DFT results

formula & symmetry & case & theory & remark & result \\
\hline
Al$_{0.125}$Ga$_{0.875}$P$_{0.625}$Sb$_{0.375}$/GaAs on GaAs(001) & - & - & HSE06 + SOC & - & band offset CBM(GaAs) − CBM(Al$_{0.125}$Ga$_{0.875}$P$_{0.625}$Sb$_{0.375}$) -0.329 eV; band offset VBM(Al$_{0.125}$Ga$_{0.875}$P$_{0.625}$Sb$_{0.375}$) − VBM(GaAs) 0.222 eV; calculated bandgap of Al$_{0.125}$Ga$_{0.875}$P$_{0.625}$Sb$_{0.375}$ 1.411 eV; calculated bandgap of GaAs 1.304 eV \\
VNi$_4$Pt$_4$ & I4/mmm & - & DFT-r2SCAN & - & formation energy from the elements -0.28 eV/atom \\
La$_2$Rh$_3$IrAs$_4$ & P$\bar{4}$m2 & - & DFT-r2SCAN & - & Ir atomic magnetic moment μ(Ir) 0.17 μ_B \\
Mg3Sb2 & I41/acd & (101) surface & DFT-r2SCAN & perhaps lowered by a distortion & surface energy σ 0.58 J m⁻² \\
LiPF$_6$ & R$\bar{3}$ & - & DFT-r2SCAN & - & highest polar longitudinal optical phonon frequency 934 cm⁻¹ \\
Ba$_2$CuMgFe$_2$F$_{14}$ & C2/c & - & DFT-HSE06 & - & calculated E$_g$ (direct) 5.12 eV \\
YZnIn & P$\bar{6}$m2 & - & DFT-r2SCAN & - & number of electrons in occupied 4d states per Y atom 2.3; occupied Y 4d band center relative to the Fermi level -1.93 eV; number of electrons in occupied 3d states per Zn atom 9.9; occupied Zn 3d band center relative to the Fermi level -7.46 eV; number of electrons in occupied 5s states per In atom 1.2; occupied In 5s band center relative to the Fermi level -6.16 eV \\
VTeSe4 & C2/m & - & r2SCAN+rVV10 & - & stiffness matrix element C$_{44}$ 42.9 GPa; stiffness matrix element C$_{55}$ 13.9 GPa; stiffness matrix element C$_{66}$ 5.5 GPa; stiffness matrix element C$_{15}$ -0.9 GPa; stiffness matrix element C$_{25}$ -2.5 GPa; stiffness matrix element C$_{35}$ -14.9 GPa \\
SrGeO3/SrSn0.75Ti0.25O3 on SrTiO3(001) & - & - & a dielectric-dependent hybrid + SOC & this method failed a lab check: barrier for electrons & band offset CBM(SrSn$_{0.75}$Ti$_{0.25}$O$_3$) − CBM(SrGeO$_3$) 2.695 eV \\
In2Ga3P3As2 & R3m & +1% biaxial strain in the (11-20) plane & DFT-PBEsol & - & wavenumber of the lowest-lying optical phonon at the Brillouin zone centre (negative if imaginary) 37.74 cm⁻¹ \\
BaAu$_5$ & P6/mmm & - & DFT-r2SCAN & - & (1/ρ)(dρ/dT) at room temperature 0.34 % per K; electrical resistivity at 77 K 6.4 μΩ cm; lowest 8 nm nanowire resistivity among the three axes at room temperature 24 μΩ cm; current-weighted electron mean free path at room temperature 5.3 nm; Drude relaxation time at room temperature 5.6 fs; electronic contribution to the thermal conductivity at room temperature (Wiedemann–Franz law) 27 W m⁻¹ K⁻¹ \\
LiNbRhIn & F$\bar{4}$3m & - & DFT-r2SCAN & - & m$_e$* 0.39 m0 \\